crystal; symmetry; theory; remark; result
(H3O)2SnCl6·8H2O; P21/c; r2SCAN+rVV10; -; "electric field gradient (EFG) V_zz at tin nuclei -2.57 ×10²¹ V/m²; EFG asymmetry parameter η at the Sn site 0.25"
SrCu6Sn6; Immm, no. 71; r2SCAN; -; "reflectance at 450 nm 67 %; reflectance at 550 nm 69 %; reflectance at 633 nm 69 %; reflectance at 650 nm 69 %"
Hf3ZrRh2; P4/mmm; r2SCAN; -; "DOS(E_F) (with SOC) 0.71 per eV per atom; E_coh (SOC) 6.31 eV/atom"
amorphous SiO2/largely crystalline HfO2 with an oxide layer whose cations are 50% Ca and 50% Mg; -; r2SCAN; a learned potential made the glass; "threshold voltage shift -0.598 V; thickness added by the inserted layer 1.761 Å; energy per cation relative to the crystalline oxide -0.307 eV"
MgNiGa; P4/nmm; PBEsol; -; bulk modulus K 74 GPa
Dy2Mn3Si5; P4/mnc; r2SCAN; -; "nearest-neighbour Mn–Si distance 2.38 Å; nearest-neighbour Dy–Si distance 2.79 Å"
tetragonal Ca4As2O(101) covered by hexagonal CdS(10-10); -; r2SCAN+rVV10; -; "separation work 1.02 J/m^2; shortest distance across the interface 2.60 Å; potential step due to the interface dipole 2.36 eV"
CaRhIrGa2; P4/nmm, no. 129; r2SCAN; -; "absorption cross section per unit volume of a small sphere in water from 400 to 700 nm 17 μm²/μm³; absorption cross section per unit volume of a small sphere in water from 700 to 1350 nm 4.9 μm²/μm³"